InCdRhNa2 in R3m by r2SCAN+rVV10 => volume of the unit cell (hexagonal axes, Z = 3) 302.9 Å³, volume per atom 20.19 Å³
Ga2CoIr in P4/mmm by r²SCAN => cell volume (4 atoms) 51.16 Å³, volume per atom 12.79 Å³
Al2Co3Cd in P4/mmm by AM05 => conventional cell volume 73.45 Å³, number of atoms in the cell 6
In4SrBaP4 in P-3m1 by r²SCAN => unit-cell volume 272.6 Å³, number of formula units Z 1
LaPtPb3 in I4mm by GGA-PBEsol => conventional cell volume (10 atoms) 279.2 Å³
PbSn4Te5 in I4/mmm by GGA-PBE => unit cell volume 677.2 Å³, number of formula units Z 2
ZnMg3La4 in Im-3m by GGA-PBE => unit cell volume (16 atoms) 479.2 Å³
K4AlTaCl12 in R-3m by PET-MAD-S 1.6 (machine-learned potential) => unit cell volume (hexagonal axes) 1487 Å³, number of atoms in the cell 54, volume per atom 27.54 Å³
RbGe3AsS5 in C2 by r2SCAN+rVV10 => unit-cell volume 998.4 Å³, number of atoms in the cell 40, volume per atom 24.96 Å³
Mg6P2SbAs in C2/m by GGA-PBEsol => unit cell volume (20 atoms) 467.4 Å³
Co4Fe8Lu in I4/mmm by GGA-PBE => conventional cell volume 328.4 Å³, number of atoms in the cell 26
GaCo3Hf2 in R-3m by GGA-PBEsol => conventional cell volume (hexagonal axes, Z = 3) 247.6 Å³, volume per atom 13.75 Å³
TiSi3O8 in P3m1 by r2SCAN+rVV10 => unit cell volume (Z = 1) 222.2 Å³
CuPdVO6 in P-421m by r²SCAN => cell volume 179.6 Å³, number of formula units Z 2
AlInCu2Se4 in I-4 by GGA-PBEsol => cell volume V 363.2 Å³, number of atoms in the cell 16, volume per atom 22.70 Å³
GaAu2Ge3As in Pmma by r²SCAN => conventional cell volume 302.5 Å³, number of formula units Z 2, volume per atom 21.61 Å³
Ba3LaY3O9 in R3 by GGA-PBEsol => volume of the unit cell (hexagonal axes, 48 atoms) 833.0 Å³
InPt4 in Imma by HSE => cell volume (20 atoms) 323.4 Å³
CTe2 in Pnma by HSE06+D3 => conventional cell volume 457.5 Å³, number of formula units Z 4
anti-rutile Ti2N by GGA-PBEsol => unit cell volume (6 atoms) 72.20 Å³
Ga5Sc4Si3 in Cm by AM05 => unit cell volume 410.2 Å³, number of atoms in the cell 24
In3AgCs2Te6 in C2/c by r2SCANh => volume of the conventional unit cell 3915 Å³, number of formula units Z 8, volume per atom 40.78 Å³
InIrTiMg in F-43m by N12 => unit cell volume 260.0 Å³, number of formula units Z 4
Ba2AuN2 in C2/c by PET-OMat-S (machine-learned potential) => unit cell volume 518.1 Å³, number of atoms in the cell 20, volume per atom 25.90 Å³
Ru in Fm-3m by LDA => unit cell volume 52.24 Å³, number of atoms in the cell 4
La2Zr2O7 in Fd-3m by BEEF-vdW => unit cell volume (Z = 8) 1294 Å³, volume per atom 14.70 Å³
Cd2MgO3 in Cc by PET-OMAD-S (machine-learned potential) => unit cell volume 350.2 Å³, number of atoms in the cell 24
AgCuC8As6 in Cm by rev-vdW-DF2 => unit cell volume 489.8 Å³, number of atoms in the cell 32
V3W2C5 in P-6m2 by LDA => conventional cell volume 94.61 Å³, number of atoms in the cell 10
Mg3Tl2Te4 in P-3m1 by r2SCAN+rVV10 => conventional cell volume (9 atoms) 263.2 Å³, volume per atom 29.25 Å³
SnBaGe in Pnma by r²SCAN => unit cell volume (Z = 8) 812.2 Å³
Ga2In2P3As in Pm by GFN1-xTB (tight binding) => conventional cell volume (8 atoms) 194.0 Å³